DFT results

Compound	Space group	Method	Result
GeSe2	P41212	DFT (PBEsol)	volume of the conventional unit cell 312.8 Å³; number of atoms in the cell 12; volume per atom 26.07 Å³
hcp platinum	P6₃/mmc	PET-MAD-S 1.6 (machine-learned potential)	volume of the conventional unit cell 31.06 Å³; number of atoms in the cell 2
TiRu₃	Pm3̄m	r2SCAN meta-GGA	volume of the conventional unit cell 55.96 Å³; number of formula units Z 1; volume per atom 13.99 Å³
Au₆GaSn₂	C2/m	r2SCAN meta-GGA	volume of the conventional unit cell 384.3 Å³; number of formula units Z 2
B1 titanium monocarbide	-	r2SCAN meta-GGA	volume of the conventional unit cell (Z = 4) 81.06 Å³
Al₂SnS₄	I4	r2SCAN meta-GGA	volume of the conventional unit cell (14 atoms) 330.1 Å³
Fe₂SbBr₈	C2/m	r2SCAN+U+rVV10	volume of the conventional unit cell (Z = 2) 690.8 Å³
CoCrO₃	R3c	r2SCAN+rVV10	volume of the conventional unit cell (hexagonal axes, Z = 6) 269.4 Å³
PdNi₂Sn₄	C2/m	DFT (PBEsol)	volume of the conventional unit cell 257.9 Å³; number of atoms in the cell 14
Bi3Ir3O11	Pn-3	r2SCAN meta-GGA	volume of the conventional unit cell 831.0 Å³; number of atoms in the cell 68
scandium monogermanide	P2₁/m	MACE-MPA-0 (machine-learned potential)	volume of the conventional unit cell 76.94 Å³; number of formula units Z 2
NiAs-type rhodium monotelluride	-	r2SCAN meta-GGA	volume of the conventional unit cell 79.95 Å³; number of formula units Z 2; volume per atom 19.99 Å³